Calculated properties

formula & space group & case & method & result \\
\hline
hexagonal close-packed Os & - & +1.6% (0001) biaxial strain, out-of-plane dimension fixed & optB86b-vdW & basal-plane ρλ 6.653 10⁻¹⁶ Ω m²; c-axis resistivity–mean free path product 4.421 10⁻¹⁶ Ω m²; energy relative to the unstrained structure 21.60 meV atom⁻¹; average in-plane normal stress (+ tensile, − compressive) 14.42 GPa \\
face-centered cubic Pt & - & (001) biaxial strain, ε = -3% & LDA & basal-plane ρλ 3.463 10⁻¹⁶ Ω m²; c-axis resistivity–mean free path product 3.564 10⁻¹⁶ Ω m² \\
fcc Cu & - & uniaxial strain ∥ [111]: +2% & LDA (VWN) & basal-plane ρλ 6.549 10⁻¹⁶ Ω m²; c-axis resistivity–mean free path product 6.609 10⁻¹⁶ Ω m² \\
TaZrC$_2$ & P-6m2 & - & GGA-PBEsol & basal-plane ρλ 9.736 10⁻¹⁶ Ω m²; c-axis resistivity–mean free path product 8.769 10⁻¹⁶ Ω m² \\
CoCuAl$_3$ & P3m1 & - & GGA-PBEsol & basal-plane ρλ 12.95 10⁻¹⁶ Ω m²; c-axis resistivity–mean free path product 24.20 10⁻¹⁶ Ω m²; Poisson's ratio ν$_H$ in the Hill approximation 0.231; polycrystalline P-wave velocity 7.160 km/s; transverse acoustic velocity v$_T$ in polycrystalline form 4.235 km/s; elastic Debye temperature θ$_D$ 582.0 K \\
Ti$_2$C & R-3m & - & r²SCAN & basal-plane ρλ 10.10 10⁻¹⁶ Ω m²; c-axis resistivity–mean free path product 19.69 10⁻¹⁶ Ω m² \\
HfZrCO & P4/mmm & on the lattice of HfZrCN & GGA-PBEsol & basal-plane ρλ 8.675 10⁻¹⁶ Ω m²; c-axis resistivity–mean free path product 7.857 10⁻¹⁶ Ω m² \\
Ti & Fm-3m & +0.8% biaxial strain in the (111) plane & optB86b-vdW & basal-plane ρλ 5.268 10⁻¹⁶ Ω m²; c-axis resistivity–mean free path product 5.563 10⁻¹⁶ Ω m²; energy relative to the unstrained structure 1.062 meV atom⁻¹; average in-plane normal stress (+ tensile, − compressive) 1.555 GPa \\
HfMoN & P3m1 & on the lattice of HfMoC & GGA-PBEsol & basal-plane ρλ 14.12 10⁻¹⁶ Ω m²; c-axis resistivity–mean free path product 13.63 10⁻¹⁶ Ω m² \\
D022 TiAl$_3$ & I4/mmm & - & GGA-PBEsol & basal-plane ρλ 14.07 10⁻¹⁶ Ω m²; c-axis resistivity–mean free path product 15.26 10⁻¹⁶ Ω m² \\
Ta2Mo3 & R-3m & - & GGA-PBEsol & basal-plane ρλ 8.243 10⁻¹⁶ Ω m²; c-axis resistivity–mean free path product 10.56 10⁻¹⁶ Ω m²; Poisson's ratio ν$_H$ in the Hill approximation 0.319; polycrystalline P-wave velocity 5.417 km/s; transverse acoustic velocity v$_T$ in polycrystalline form 2.793 km/s; elastic Debye temperature θ$_D$ 368.3 K \\
3R-CaSi$_2$ & R-3m & - & GGA-PBE & basal-plane ρλ 41.81 10⁻¹⁶ Ω m²; c-axis resistivity–mean free path product 36.35 10⁻¹⁶ Ω m² \\